Computed values

Calculations on monazite-(Nd) (neodymium orthophosphate) with RPBE yield a static dielectric constant κ of 13.4. In the lab, NdPO4 (P21/c) shows a static permittivity of 10.3 (ceramic, microwave frequency).
With r2SCAN+rVV10, we obtain for InGe2P (Pmn21) a static dielectric constant κ of 15.2.
Calculations on MgBa2C6O6N6 (R-3, #148) with r²SCAN yield a static dielectric constant κ of 8.1.
With r2SCAN and r2SCAN+rVV10, we obtain for ZnB2C8N8 (zinc tetracyanoborate) (P-3m1, #164) a static dielectric constant κ of 3.7.
Calculations on CuSeO4·H2O (P-1) with r2SCAN and HSE06 yield a static dielectric constant κ of 6.3.
Calculations on ZnMg2N2 (C2/m, #12) with r²SCAN yield a static dielectric constant κ of 11.2.
With r2SCAN+U and HSE06, we obtain for MnLaF5 (C2/c, #15) a static dielectric constant κ of 9.1.
Calculations on RbTlHgS2 (P2/c) with r²SCAN yield a static dielectric constant κ of 9.5.